First-principles data

At the r2SCAN+rVV10 level, monoclinic KAmSiSe₄ [P2₁, no. 4] (remark: One compound that might be among its lowest competing phases, Am12Si5Se28 (structure by analogy, space group P1, with 45 atoms in its primitive cell), went uncalculated, so the energy above the hull may be too low) shows an energy above hull of 0.0 meV/atom.

According to r2SCAN+rVV10, triclinic C₁₆H₂₆Cu₂N₄O₁₂ [P-1, no. 2] has an energy above hull of 198 meV/atom, a cohesive energy of 4.58 eV/atom and a density of 1.85 g/cm³.

According to r2SCAN, monoclinic Cs₃PO₃S [P2₁/m, no. 11] has an energy above hull of 0.0 meV/atom, a cohesive energy of 4.22 eV/atom and a density of 4.26 g/cm³.

At the r2SCAN level, švenekite (calcium dihydrogen arsenate) shows an energy above hull of 23 meV/atom, a cohesive energy of 4.22 eV/atom and a density of 3.28 g/cm³.

According to r2SCAN+U, monoclinic LiY₂CrO₆ [P2₁/c, no. 14] has an energy above hull of 72 meV/atom and a density of 5.17 g/cm³.

According to r2SCAN+rVV10, monoclinic Li₃TlPa₂Se₆ [C2/m, no. 12] has an energy above hull of 74 meV/atom, a cohesive energy of 4.45 eV/atom, a density of 6.23 g/cm³ and a formation energy with spin-orbit coupling of -1.336 eV/atom.

According to r2SCAN+rVV10, monoclinic K₂Na₂P₂S₆ [C2/m, no. 12] has an energy above hull of 9 meV/atom, a cohesive energy of 3.53 eV/atom and a density of 2.09 g/cm³.

At the r2SCAN+rVV10 level, BaGdAgSe3 [Cmcm] shows an energy above hull of 0.0 meV/atom, a cohesive energy of 4.77 eV/atom and a density of 6.56 g/cm³.

At the r2SCAN+U level, K2CoNpO6 [I4/mmm] shows an energy above hull of 117 meV/atom and a density of 5.34 g/cm³.

According to r2SCAN, rhombohedral TlSr₂IO₆ [R3, no. 146] has an energy above hull of 96 meV/atom, a cohesive energy of 4.07 eV/atom, a density of 5.85 g/cm³ and a formation energy with spin-orbit coupling of -1.647 eV/atom.

According to r2SCAN, orthorhombic Ge₃O₄ [Pbam, no. 55] has an energy above hull of 173 meV/atom, a cohesive energy of 4.67 eV/atom and a density of 5.17 g/cm³.

According to r2SCAN+rVV10, C7H7AgO3S [P21/c] has an energy above hull of 230 meV/atom, a cohesive energy of 4.78 eV/atom and a density of 2.46 g/cm³.

At the r2SCAN+U level, MgTi2(PO4)3 [R-3c] shows an energy above hull of 11 meV/atom and a density of 3.07 g/cm³.

At the r2SCAN+rVV10 level, C14H13N5O5S [P-1] shows an energy above hull of 210 meV/atom, a cohesive energy of 5.02 eV/atom and a density of 1.68 g/cm³.

According to r2SCAN, trigonal Ge₃SiO₈ [P3₂21, no. 154] has an energy above hull of 51 meV/atom, a cohesive energy of 5.32 eV/atom and a density of 3.88 g/cm³.

At the r2SCAN level, hexagonal SrDySi₄N₇ [P6₃mc, no. 186] (remark: 4f levels left out) shows an energy above hull of 1 meV/atom and a density of 4.97 g/cm³.

According to r2SCAN+rVV10, monoclinic Na₂Sr₃Cl₈ [C2/m, no. 12] has an energy above hull of 105 meV/atom, a cohesive energy of 4.02 eV/atom and a density of 2.47 g/cm³.

According to r2SCAN+rVV10, Cs2MnRhS4 [C2/c] has an energy above hull of 126 meV/atom, a cohesive energy of 3.85 eV/atom and a density of 4.13 g/cm³.

According to r2SCAN, triclinic Ba₄(HF₂)(PF₆)₃F₄ [P-1, no. 2] has an energy above hull of 8 meV/atom, a cohesive energy of 4.63 eV/atom and a density of 4.09 g/cm³.

According to r2SCAN+rVV10, monoclinic K₂ThBr₄Cl₂ [C2/m, no. 12] has an energy above hull of 37 meV/atom, a cohesive energy of 3.99 eV/atom, a density of 3.79 g/cm³ and a formation energy with spin-orbit coupling of -2.132 eV/atom.

At the r2SCAN+rVV10 level, RbLaSnSe3 [P21/m] shows an energy above hull of 49 meV/atom, a cohesive energy of 4.27 eV/atom, a density of 4.59 g/cm³ and a formation energy with spin-orbit coupling of -1.500 eV/atom.

According to r2SCAN+rVV10, monoclinic Tl₄BiBr₇ [C2/m, no. 12] has an energy above hull of 65 meV/atom, a cohesive energy of 2.73 eV/atom, a density of 6.38 g/cm³ and a formation energy with spin-orbit coupling of -0.784 eV/atom.

According to r2SCAN+rVV10, monoclinic C₁₁H₁₀N₂O₂ [P2₁, no. 4] has an energy above hull of 171 meV/atom, a cohesive energy of 5.14 eV/atom and a density of 1.48 g/cm³.

At the r2SCAN+rVV10 level, monoclinic BaSr₃Pd [Pc, no. 7] shows an energy above hull of 12 meV/atom and a density of 3.55 g/cm³.